Calculated properties

With r2SCAN with HSE06 band edges, we obtain for a N-on-O substitution in ilmenite-type ZnGeO3 a ZPL (h⁺ capture at q = -1) of 2.39 eV, a reorganization energy for hole capture by the q = -1 defect of 0.93 eV, a mean phonon energy of the q → q + 1 hole-capture transition with q = -1 of 53 meV, a S (Huang–Rhys, lower bound) for h⁺ capture at q = -1 of 17.6, a classical nonradiative hole-trapping barrier (defect charge -1 before capture) of 0.57 eV and an emission peak energy for radiative hole capture in charge state -1 of 1.46 eV. With r2SCAN with HSE06 band edges, we obtain for a native Cu interstitial in Cu3PSe3S (Cm, #8) a ZPL (h⁺ capture at q = 0) of 0.91 eV, a reorganization energy for hole capture by the q = 0 defect of 0.37 eV, an emission peak energy for radiative hole capture in charge state 0 of 0.54 eV and an emission FWHM at 300 K for hole capture in charge state 0 of 0.33 eV. With HSE06, we obtain for an I-on-Te substitution in 2H-MoTe2 (P63/mmc, #194) a ZPL (h⁺ capture at q = 0) of 0.78 eV, a reorganization energy for hole capture by the q = 0 defect of 0.17 eV, a mean phonon energy of the q → q + 1 hole-capture transition with q = 0 of 22 meV, a S (Huang–Rhys, lower bound) for h⁺ capture at q = 0 of 7.6, a classical nonradiative hole-trapping barrier (defect charge 0 before capture) of 0.55 eV and an emission peak energy for radiative hole capture in charge state 0 of 0.61 eV. With r2SCAN+rVV10 with HSE06 band edges, we obtain for a vacancy on the Al sublattice in Sr3AlAs3 (Cmce, #64) (remark: further charges may be stable) a zero-phonon line (ZPL) for electron capture at q = -2 of 0.81 eV, a reorganisation energy λ for electron capture by a centre of charge -2 of 0.14 eV, a luminescence band maximum for radiative capture of an electron by the defect with charge -2 of 0.66 eV and a luminescence band width at 300 K for capture of an electron by the defect with charge -2 of 0.20 eV. With r2SCAN with HSE06 band edges, we obtain for F on O's site in Ba2Ti4O9F2 (C2/m) (site 4i at 0.12 0 0.35) (remark: further charges may be stable) a ZPL (h⁺ capture at q = 0) of 3.54 eV, a reorganization energy for hole capture by the q = 0 defect of 0.86 eV, a mean phonon energy of the q → q + 1 hole-capture transition with q = 0 of 83 meV, a S (Huang–Rhys, lower bound) for h⁺ capture at q = 0 of 10.3, a classical nonradiative hole-trapping barrier (defect charge 0 before capture) of 2.10 eV and an emission peak energy for radiative hole capture in charge state 0 of 2.68 eV. Calculations on a native F interstitial in Li2B6O9F2 (Cc, #9) with r2SCAN with HSE06 band edges yield a zero-phonon line (ZPL) for electron capture at q = 0 of 6.04 eV, a reorganisation energy λ for electron capture by a centre of charge 0 of 1.90 eV, a mean energy of the phonons coupled to electron capture by a center of charge 0 of 110 meV, a Huang–Rhys factor (lower bound) for electron capture in the 0 charge state of 17.3, a classical electron capture barrier ΔE_b (initial charge 0) of 2.26 eV and a luminescence band maximum for radiative capture of an electron by the defect with charge 0 of 4.14 eV. Calculations on Ni on W's site in 2H-WS2 (P63/mmc) with r2SCAN+rVV10 with HSE06 band edges yield a zero-phonon line (ZPL) for electron capture at q = 0 of 0.96 eV, a reorganisation energy λ for electron capture by a centre of charge 0 of 0.05 eV, a luminescence band maximum for radiative capture of an electron by the defect with charge 0 of 0.91 eV and a luminescence band width at 300 K for capture of an electron by the defect with charge 0 of 0.12 eV. Calculations on a Cr-on-Ta substitution in orthorhombic Ta3N5 (site 8f at 0 0.13 0.56) with HSE06 yield a zero-phonon line (ZPL) for electron capture at q = -1 of 1.22 eV, a reorganisation energy λ for electron capture by a centre of charge -1 of 0.76 eV, a mean energy of the phonons coupled to electron capture by a center of charge -1 of 72 meV, a Huang–Rhys factor (lower bound) for electron capture in the -1 charge state of 10.6 and a classical electron capture barrier ΔE_b (initial charge -1) of 0.07 eV.